Simulation summary

1. monoclinic Sm4Pd10In21 in C2/m, No. 12: r²SCAN mean Bader basin volume (Sm) 20.1 Å³, mean Bader basin volume (Pd) 21.3 Å³, mean Bader basin volume (In) 21.3 Å³
2. orthorhombic AgCu2PS4 in Pmn21, No. 31: r²SCAN mean Bader basin volume (Ag) 20.5 Å³, mean Bader basin volume (Cu) 13.6 Å³, mean Bader basin volume (P) 11.3 Å³, mean Bader basin volume (S) 22.2 Å³
3. cubic Mg2RhAu in Fm-3m, No. 225: r²SCAN mean Bader basin volume (Mg) 5.3 Å³, mean Bader basin volume (Rh) 24.9 Å³, mean Bader basin volume (Au) 27.8 Å³
4. C26H28O4 in P-1: r²SCAN+rVV10 mean Bader basin volume (C) 10.0 Å³, mean Bader basin volume (H) 6.8 Å³, mean Bader basin volume (O) 13.4 Å³
5. C8H16N2O2S2 in P21/c: r²SCAN+rVV10 mean Bader basin volume (C) 8.1 Å³, mean Bader basin volume (H) 5.7 Å³, mean Bader basin volume (O) 16.4 Å³, mean Bader basin volume (N) 13.4 Å³, mean Bader basin volume (S) 32.3 Å³
6. Ba2VO2F5 in P-1: r²SCAN mean Bader basin volume (Ba) 23.8 Å³, mean Bader basin volume (V) 6.6 Å³, mean Bader basin volume (O) 16.7 Å³, mean Bader basin volume (F) 14.5 Å³
7. monoclinic Mg2In3Bi2 in C2/m, No. 12: r²SCAN+rVV10 mean Bader basin volume (Mg) 8.7 Å³, mean Bader basin volume (In) 29.9 Å³, mean Bader basin volume (Bi) 40.4 Å³
8. triclinic C13H14N2O in P-1, No. 2: r²SCAN+rVV10 mean Bader basin volume (C) 9.6 Å³, mean Bader basin volume (H) 6.4 Å³, mean Bader basin volume (O) 18.3 Å³, mean Bader basin volume (N) 13.2 Å³